Simulation summary

orthorhombic samarium oxide fluoride [Pnma]; DFT (r2SCAN); Froehlich coupling parameter of the electron polaron 3.65; electron-polaron binding energy E<sub>b</sub> 213 meV; effective mass of the electron polaron 2.5 m_0; Frohlich coupling strength for holes 4.42; hole polaron binding energy 262 meV; m* (hole polaron) 5.2 m_0